DFT results

orthorhombic HfRhGa4 [No. 63] by r2SCAN => interband part of Im ε(ω) at a photon energy of 3 eV 22, interband part of Im ε(ω) at a photon energy of 5 eV 10
hexagonal Hf2GeP [No. 194] by r2SCAN => interband part of Im ε(ω) at a photon energy of 3 eV 18, interband part of Im ε(ω) at a photon energy of 5 eV 9.7
tetragonal Sr2Pt4As2P [No. 119] by r2SCAN => interband part of Im ε(ω) at a photon energy of 0.5 eV 27, interband part of Im ε(ω) at a photon energy of 0.75 eV 23, interband part of Im ε(ω) at a photon energy of 1 eV 29, interband part of Im ε(ω) at a photon energy of 1.25 eV 21, interband part of Im ε(ω) at a photon energy of 1.5 eV 18, interband part of Im ε(ω) at a photon energy of 2 eV 16
D023 HfAl3 by r2SCAN => interband part of Im ε(ω) at a photon energy of 0.5 eV 19, interband part of Im ε(ω) at a photon energy of 0.75 eV 20, interband part of Im ε(ω) at a photon energy of 1 eV 29, interband part of Im ε(ω) at a photon energy of 1.25 eV 30, interband part of Im ε(ω) at a photon energy of 1.5 eV 30, interband part of Im ε(ω) at a photon energy of 2 eV 32
Pd2Cu [P63/mmc] by r2SCAN => interband part of Im ε(ω) at a photon energy of 3 eV 11, interband part of Im ε(ω) at a photon energy of 5 eV 5.3
orthorhombic Ca2Ir2B [No. 71] by r2SCAN => interband part of Im ε(ω) at a photon energy of 0.5 eV 44, interband part of Im ε(ω) at a photon energy of 0.75 eV 19, interband part of Im ε(ω) at a photon energy of 1 eV 16, interband part of Im ε(ω) at a photon energy of 1.25 eV 12, interband part of Im ε(ω) at a photon energy of 1.5 eV 9.9, interband part of Im ε(ω) at a photon energy of 2 eV 11
tetragonal Pd4P [No. 88] by r2SCAN => interband part of Im ε(ω) at a photon energy of 0.5 eV 106, interband part of Im ε(ω) at a photon energy of 0.75 eV 58, interband part of Im ε(ω) at a photon energy of 1 eV 37, interband part of Im ε(ω) at a photon energy of 1.25 eV 29, interband part of Im ε(ω) at a photon energy of 1.5 eV 23, interband part of Im ε(ω) at a photon energy of 2 eV 15
NbVB [I4/mmm] by r2SCAN => interband part of Im ε(ω) at a photon energy of 0.5 eV 57, interband part of Im ε(ω) at a photon energy of 0.75 eV 39, interband part of Im ε(ω) at a photon energy of 1 eV 32, interband part of Im ε(ω) at a photon energy of 1.25 eV 34, interband part of Im ε(ω) at a photon energy of 1.5 eV 31, interband part of Im ε(ω) at a photon energy of 2 eV 24
rhombohedral Ca3Rh7Zn2 [No. 166] by r2SCAN => interband part of Im ε(ω) at a photon energy of 0.5 eV 78, interband part of Im ε(ω) at a photon energy of 0.75 eV 62, interband part of Im ε(ω) at a photon energy of 1 eV 66, interband part of Im ε(ω) at a photon energy of 1.25 eV 57, interband part of Im ε(ω) at a photon energy of 1.5 eV 35, interband part of Im ε(ω) at a photon energy of 2 eV 23
orthorhombic CaLaZn4 [No. 71] by r2SCAN => interband part of Im ε(ω) at a photon energy of 3 eV 5.1, interband part of Im ε(ω) at a photon energy of 5 eV 7.3
cubic CaYMgZn [No. 216] by r2SCAN => interband part of Im ε(ω) at a photon energy of 3 eV 11, interband part of Im ε(ω) at a photon energy of 5 eV 3.2
BaLaCu10 [Pmmm] by r2SCAN => interband part of Im ε(ω) at a photon energy of 3 eV 9.9, interband part of Im ε(ω) at a photon energy of 5 eV 6.6
tetragonal ScIr2Al2 [No. 127] by r2SCAN => interband part of Im ε(ω) at a photon energy of 3 eV 8.4, interband part of Im ε(ω) at a photon energy of 5 eV 9.0
monoclinic La2NiAuZn [No. 11] by r2SCAN => interband part of Im ε(ω) at a photon energy of 3 eV 11, interband part of Im ε(ω) at a photon energy of 5 eV 6.8
tetragonal TiBi4 [No. 124] by r2SCAN+rVV10 => interband part of Im ε(ω) at a photon energy of 0.5 eV 85, interband part of Im ε(ω) at a photon energy of 0.75 eV 46, interband part of Im ε(ω) at a photon energy of 1 eV 35, interband part of Im ε(ω) at a photon energy of 1.25 eV 26, interband part of Im ε(ω) at a photon energy of 1.5 eV 26, interband part of Im ε(ω) at a photon energy of 2 eV 29
rhombohedral Au2BiAs [No. 166] by r2SCAN => interband part of Im ε(ω) at a photon energy of 3 eV 9.7, interband part of Im ε(ω) at a photon energy of 5 eV 4.2
rhombohedral Ca3Pd2Pt7 [No. 166] by r2SCAN => interband part of Im ε(ω) at a photon energy of 3 eV 9.5, interband part of Im ε(ω) at a photon energy of 5 eV 4.9
orthorhombic Ir5Ga [No. 65] by r2SCAN => interband part of Im ε(ω) at a photon energy of 3 eV 21, interband part of Im ε(ω) at a photon energy of 5 eV 9.1
tetragonal VFe2Co [No. 123] by r2SCAN => interband part of Im ε(ω) at a photon energy of 3 eV 27, interband part of Im ε(ω) at a photon energy of 5 eV 6.7
ScNi3Al2 [P6/mmm] by r2SCAN => interband part of Im ε(ω) at a photon energy of 0.5 eV 64, interband part of Im ε(ω) at a photon energy of 0.75 eV 40, interband part of Im ε(ω) at a photon energy of 1 eV 29, interband part of Im ε(ω) at a photon energy of 1.25 eV 23, interband part of Im ε(ω) at a photon energy of 1.5 eV 21, interband part of Im ε(ω) at a photon energy of 2 eV 12
Pt6Cu5P [C2/m] by r2SCAN => interband part of Im ε(ω) at a photon energy of 3 eV 13, interband part of Im ε(ω) at a photon energy of 5 eV 6.7
TiRhPdIn [F-43m] by r2SCAN => interband part of Im ε(ω) at a photon energy of 3 eV 19, interband part of Im ε(ω) at a photon energy of 5 eV 6.8
orthorhombic ordered PtSn0.5Si0.5 [No. 59] by r2SCAN => interband part of Im ε(ω) at a photon energy of 0.5 eV 53, interband part of Im ε(ω) at a photon energy of 0.75 eV 36, interband part of Im ε(ω) at a photon energy of 1 eV 27, interband part of Im ε(ω) at a photon energy of 1.25 eV 19, interband part of Im ε(ω) at a photon energy of 1.5 eV 17, interband part of Im ε(ω) at a photon energy of 2 eV 15
CaInTe2 [P4/mmm] by r2SCAN+rVV10 => interband part of Im ε(ω) at a photon energy of 0.5 eV 0.00, interband part of Im ε(ω) at a photon energy of 0.75 eV 0.00, interband part of Im ε(ω) at a photon energy of 1 eV 0.00, interband part of Im ε(ω) at a photon energy of 1.25 eV 0.00, interband part of Im ε(ω) at a photon energy of 1.5 eV 0.49, interband part of Im ε(ω) at a photon energy of 2 eV 8.9